Calculations on TiCuW2 (R3m) with PET-OMat-S (machine-learned potential) yield a unit-cell volume (hexagonal axes, 12 atoms) of 187.5 Å³.
With WC, we obtain for trigonal Hg₃Zn₃S₅Se (P3m1, no. 156) a conventional cell volume of 279.4 Å³, a number of atoms in the cell of 12 and a volume per atom of 23.28 Å³.
With DFT-PBEsol, we obtain for cubic Sr₃CaF₈ (Pm3̄m, no. 221) a unit cell volume of 183.7 Å³, a number of formula units Z of 1 and a volume per atom of 15.31 Å³.
With DFT-PBEsol, we obtain for monoclinic AlSbP₂F₂ (P2/m, no. 10) a volume of the unit cell of 112.3 Å³ and a number of atoms in the cell of 6.